Computed values

[r²SCAN] CaMgNi2In4 (Amm2): modulus of the magnesium nuclear quadrupole coupling e²Qq/h = 6.13 MHz, highest Mg NQR frequency = 1.68 MHz
[r2SCAN+rVV10] Ba2CuAg (R3m): average atomic basin volume of barium from Bader analysis = 47.6 Å3, average atomic basin volume of copper from Bader analysis = 25.5 Å3, average atomic basin volume of silver from Bader analysis = 30.9 Å3
[a dielectric-dependent hybrid with spin–orbit coupling] strontium germanate/sodium tantalate heterojunction on a (001) SrTiO3 substrate: ΔE_v (SrGeO3 relative to NaTaO3) = 0.514 eV, calculated energy gap of SrGeO3 = 2.206 eV, calculated energy gap of NaTaO3 = 4.452 eV
[r²SCAN] HfRh2Au (P4/mmm), (111) surface: specific surface energy = 2.06 J m-2
[r²SCAN] C18H12N6O4Zn (C2) (remark: signs depend on the cell's orientation): SHG tensor component d23 = -1.24 pm/V, SHG tensor component d22 = -0.56 pm/V, SHG tensor component d14 = 0.38 pm/V, SHG tensor component d16 = -0.10 pm/V
[PBEsol+SOC] PuMn2 (Fd-3m): electronic DOS in a window of about ±0.2 eV centered on the Fermi energy = 2.484 states/eV per atom
[r2SCAN+rVV10] C4H12O14P2Zn (P-1): average atomic basin volume of zinc from Bader analysis = 8.6 Å3, average atomic basin volume of hydrogen from Bader analysis = 2.9 Å3, average atomic basin volume of carbon from Bader analysis = 6.0 Å3, average atomic basin volume of phosphorus from Bader analysis = 2.9 Å3, average atomic basin volume of oxygen from Bader analysis = 16.0 Å3
[r2SCAN+U] CuFeCm2O6 (P21/c): energy above the convex hull = 13 meV per atom, crystallographic density D_x = 10.21 g/cm^3, net magnetic moment = 3 μB per formula unit, DFT+SOC formation energy = -2.458 eV atom⁻¹